DFT results

r²SCAN predicts that chalcopyrite Ga2AsP (space group I-42d) (at 600 K) has a κ_L of 18 W m⁻¹ K⁻¹, an isotopically pure κ_ph of 18 W m⁻¹ K⁻¹, a lattice thermal conductivity κ_L for 100 nm grains of 7.5 W m⁻¹ K⁻¹, a thermal diffusivity of the lattice of 9.6 mm²/s, a volumetric specific heat at constant volume of 1.88 MJ/(m³ K) and an anharmonic phonon linewidth as a percentage of phonon frequency (weighted by heat capacity) of 1.3.

r²SCAN predicts that ScMnGa₅ (space group P4/mmm) has a mean atomic volume of 17 Å³ per atom.

r²SCAN predicts that Sc3Rh2IrSn3 (space group P-62m) has a DOS at the Fermi level (SOC included) of 0.60 per eV per atom.

r²SCAN gives La3IrSn3 (space group C2/m) a mean Bader basin volume V_Bader of La of 25.2 Å^3, a mean Bader basin volume V_Bader of Ir of 28.5 Å^3 and a mean Bader basin volume V_Bader of Sn of 32.3 Å^3.

r2SCAN+rVV10 gives GaTiSe₃ (space group Pnma) an energy above the convex hull of 58 meV atom⁻¹, an atomisation energy per atom of 4.21 eV atom⁻¹ and a theoretical density of 4.85 g/cm3.

r²SCAN predicts that Fe₂Rh (space group I4/mmm) has a shear elastic modulus of 92 GPa and a Young's modulus of elasticity of 239 GPa.

HSE predicts that YScB4 (space group P6/mmm) has a density of states N(E) averaged over approximately E_F ± 0.2 eV of 0.228 states/eV per atom, a Voigt–Reuss–Hill shear modulus of 189.3 GPa, a Young's modulus (Voigt–Reuss–Hill average) of 423.0 GPa, an elastic stiffness constant C11 of 456.1 GPa, an elastic stiffness constant C12 of 42.29 GPa and an elastic stiffness constant C13 of 68.20 GPa.

r²SCAN gives CrB-type ScGa a shear elastic modulus of 52.0 GPa, a Young's modulus of elasticity of 129 GPa, a Poisson's ratio ν of 0.24, a theoretical density of 4.78 g/cm3, a K of 82.5 GPa and a universal elastic anisotropy index of 0.73.

r²SCAN predicts that the (111) surface of YMgCu4 (space group F-43m) (ending in half a plane of Mg over Cu and, on the other side, ending in half a plane of Mg over 3 Cu) has an average surface formation energy of 1.48 J m-2 and a mean direction-averaged surface stress (tensile positive) of 1.3 N/m.

HSE predicts that Rb₂HfSe₃ (space group Cmcm) has a theoretical smallest valence-to-conduction band separation at the same k-point of 2.29 eV and a theoretical E_g (with SOC) of 2.26 eV.

PET-OMAD-S (machine-learned potential) predicts that LaPtSb (space group F4̄3m) has a bulk modulus K of 98 GPa.

r2SCAN+rVV10 shifted to the HSE06 gap predicts that tin(II) metaphosphate (SnP₂O₆) (space group Pbca) has a static index of refraction (electronic only) of 1.71, an electronic dielectric constant of 2.91, a n(589 nm) of 1.73, a long-wavelength refractive-index anisotropy of 0.034, an optical anisotropy Δn (589 nm) of 0.041 and a V-number of 36.

HSEsol gives NaCl-type thulium monotelluride (4f electrons treated as valence) an elastic stiffness constant C33 of 104 GPa, an elastic stiffness constant C44 of 20.2 GPa and an elastic stiffness constant C66 of 20.2 GPa. When it is measured, the C44 is 18.6 GPa (single crystal, 300 K).

r²SCAN predicts that BaBiBS₄ (space group P2₁/m) has a m*_DOS (electrons) of 1.5 m₀, a N_c at room temperature of 4.7e+19 cm^-3, an energy offset of the second conduction band from the first of 0.21 eV, a hole effective mass m_h* of 1.4 m₀, a density of states effective mass of holes of 2.3 m₀ and an effective valence band density of states (300 K) of 8.9e+19 cm^-3.

r²SCAN predicts that BaTi₅Al₃ (space group P2₁/m) has a formation energy from the elements of -0.2 eV atom⁻¹.

r2SCAN shifted to the HSE06 gap gives Sr2P6O17 (space group P21) a static index of refraction (electronic only) of 1.59, an electronic dielectric constant of 2.52, a n(589 nm) of 1.60, a long-wavelength refractive-index anisotropy of 0.014, an optical anisotropy Δn (589 nm) of 0.014 and a V-number of 83.

HSE06 with spin–orbit coupling predicts that WNiP2 (space group P63/mmc) has an intrinsic carrier concentration at room temperature of 1.3e+21 cm^-3, an intrinsic carrier concentration at 600 K of 1.4e+21 cm^-3 and an intrinsic carrier concentration at 900 K of 1.5e+21 cm^-3.

EAM (force field) predicts that CoAg₅ (space group Cmmm) (remark: not the ground state) has a lowest zone-centre optic mode frequency (negative when imaginary) of 99.42 cm⁻¹.

HSE06 with spin–orbit coupling predicts that free carriers (electrons) in boron nitride (BN) (space group P6₃/mmc) has a S at carrier concentration 1e+18 cm⁻³ and T = 300 K of -554 μV K⁻¹, a S at carrier concentration 1e+19 cm⁻³ and T = 300 K of -357 μV K⁻¹, a S at carrier concentration 1e+20 cm⁻³ and T = 300 K of -171 μV K⁻¹ and a S at carrier concentration 1e+21 cm⁻³ and T = 300 K of -49 μV K⁻¹.

r²SCAN gives CuAu-I-type MnPd an average on-site force constant of Mn of 116 N/m and an average on-site force constant of Pd of 134 N/m.

r²SCAN predicts that MgRu2O6 (space group P-31m) has a linear pressure coefficient of E_g of -11.1 meV/GPa, a theoretical V(dE_g/dV) of 1.37 eV, a theoretical direct band gap deformation potential ∂E_g,dir/∂ln V of 1.11 eV, a logarithmic volume derivative of the magnetic moment of 0.23 and a K of 123 GPa.

r2SCAN with HSE06 band edges predicts that sulfur at the chlorine position in BaCl₂·H₂O (space group Pnma) (Wyckoff position 4c at (0.38, 0.25, 0.83), growth conditions giving the defect its lowest formation energy) (remark: further charges may be stable) has a defect formation energy ΔH_D,q (q = +3, E_F = E_V) of -0.10 eV, a defect formation energy ΔH_D,q (q = 0, E_F = E_V) of 3.41 eV and a defect formation energy ΔH_D,q (q = -1, E_F = E_V) of 5.84 eV.

r2SCAN with HSE06 band edges predicts that a hydrogen interstitial defect in ordered Mg₀.₅Hg₀.₅O (space group R3̄m) (at the chemical potentials of the host's decomposition phases) (remark: further charges may be stable) has a defect formation energy ΔH_D,q (q = +1, E_F = E_V) of -0.71 eV.

r2SCAN+rVV10 predicts that Sr₂YScSe₄ (space group P2/m) has a Fermi-level density of states of 0.44 per eV per atom.